Simulation summary

* Li4Pt3Si in R32: r²SCAN shear modulus 39.3 GPa, Young's modulus 104 GPa, Poisson ratio 0.32, density 9.39 g/cm³, hydrostatic bulk modulus 90.9 GPa, universal anisotropy index 1.2